## Y8RuIn2 (C2/m), 99Ru Mössbauer spectrum
r2SCAN meta-GGA results
Ru Mössbauer isomer shift with respect to ruthenium metal: 0.13 mm/s
eQV_zz(Ru): -0.90 mm/s
principal EFG component Vzz at the Ru site: -11.6 ×10²¹ V/m²
ruthenium electric field gradient (EFG) asymmetry parameter: 0.47

## MgPt5As (P4/mmm)
r2SCAN meta-GGA results
B0: 202 GPa

## VS3O9 (Cc)
r2SCAN+U results
44 component of the elastic stiffness tensor in Voigt notation: 15.6 GPa
55 component of the elastic stiffness tensor in Voigt notation: 22.3 GPa
66 component of the elastic stiffness tensor in Voigt notation: 18.0 GPa
15 component of the elastic stiffness tensor in Voigt notation: 2.5 GPa
25 component of the elastic stiffness tensor in Voigt notation: 0.3 GPa
35 component of the elastic stiffness tensor in Voigt notation: -2.5 GPa

## Nb2GaC (R-3m), neutral Nb-on-Ga antisite, 28-atom cell
HSE06 hybrid DFT results
density of states within about 0.4 eV of the Fermi energy: 0.326 states/eV per atom

## Ba2AgSb (Fm-3m), tellurium dopant on an antimony site (Te_{Sb})
DD-RSH-CAM results
charge-state transition level (+/0) referenced to the VBM: 0.34 eV
charge-state transition level (+/0) under the CBM: 0.00 eV

## MnFeNiAl (F-43m)
r2SCAN meta-GGA results
unscreened Drude ħω_p: 2.67 eV
position of the lowest plasmon resonance: 16.66 eV
solar absorptance αs (opaque): 45 %
visible light transmission (VLT) through a 10 nm film: 20 %
⟨ε2^inter⟩ (800–2500 nm): 31

## amorphous Si60Al40 oxynitride with 32% N
r2SCAN+rVV10 results
remark: a learned potential made the glass
material density: 2.83 g cm⁻³

## C6H8FNO2 (P4_1)
r2SCAN+rVV10 results
mean Bader effective charge QB of C: 0.48 e
mean Bader effective charge QB of H: 0.12 e
mean Bader effective charge QB of O: -1.09 e
mean Bader effective charge QB of N: -0.99 e
mean Bader effective charge QB of F: -0.68 e

## AuInS2 (P6_3/mmc), at 300 K
r2SCAN meta-GGA results
force from third-order IFCs as % of that from second-order IFCs at classical thermal displacements: 20
percentage share of four-phonon interactions in the scattering of heat-conducting phonons: 11
coherences' conductivity κC as a percentage of total lattice thermal conductivity: 1

## Cs3Pu3SbSe8 (R-3m)
r2SCAN+rVV10 results
partial DOS of Pu 6d states at EF per eV and Pu atom: 0.041
partial DOS of Pu 5f states at EF per eV and Pu atom: 3.05
partial DOS of Sb 5s states at EF per eV and Sb atom: 0.024
partial DOS of Sb 5p states at EF per eV and Sb atom: 0.003
partial DOS of Se 4p states at EF per eV and Se atom: 0.049

## high-pressure clinoenstatite (magnesium metasilicate), holes
r2SCAN+SOC results
S at carrier concentration 1e+18 cm⁻³ and T = 900 K: 811 uV/K
S at carrier concentration 1e+19 cm⁻³ and T = 900 K: 613 uV/K
S at carrier concentration 1e+20 cm⁻³ and T = 900 K: 414 uV/K
S at carrier concentration 1e+21 cm⁻³ and T = 900 K: 215 uV/K

## NiZnP2(01-11) (P-3m1), no spin
r2SCAN meta-GGA results
remark: perhaps lowered by a distortion
specific surface energy: 0.6 J/m2

## NbCoSi (P-62m)
AM05 results
remark: doubtful: the average over energy may be far from the value at the Fermi level itself, and can even change the other way
density of states within about 0.2 eV of the Fermi energy: 0.853 states/eV per atom

## weberite-type Y3TaO7 (C222_1), yttrium-on-tantalum antisite (Y_{Ta})
r2SCAN with HSE06 band edges results
photoluminescence linewidth at 300 K for recombination of a conduction-band electron with the defect in charge state -1: 0.72 eV

## SrAg2Au (Cmcm)
r2SCAN meta-GGA results
average Bader volume of Sr: 19.0 Å^3
average Bader volume of Ag: 23.5 Å^3
average Bader volume of Au: 26.3 Å^3

## Zr2Pd9Al (P4/mmm)
GGA-PBEsol results
density of states within about 0.4 eV of the Fermi energy: 0.380 states/eV per atom